- Cs4PbS3 [P21]: r2SCAN+rVV10 energy above the convex hull 2 meV per atom, crystal binding energy relative to isolated atoms 3.11 eV per atom, ρ$_{calc}$ 4.33 g cm⁻³, ΔH$_{f}$ (incl. SOC) -1.162 eV per atom
- Sc$_{3}$Se$_{4}$ [Cmmm, orthorhombic]: a learned potential, harmonic, on a structure that the potential relaxed and DFT didn't minimum optical mode frequency at Γ from a machine-learning force field (MLFF, imaginary modes negative) 96 1/cm, ω$_{max}$(Γ) (MLIP, no LO-TO splitting) 304 1/cm, MLIP-predicted frequency of the softest cell-doubling mode (negative for an unstable mode) 58 1/cm, imaginary soft-mode frequency from an ML potential (most negative value, 0 if none) 0 1/cm, upper limit of the phonon spectrum predicted by an ML potential 305 1/cm, average phonon frequency from a machine-learning interatomic potential 173 1/cm